First-principles data

formula & space group & functional & energy spacing of the two uppermost valence bands [eV] \\
\hline
Li2YScS4 & P2/m & DFT-r2SCAN & 0.00 \\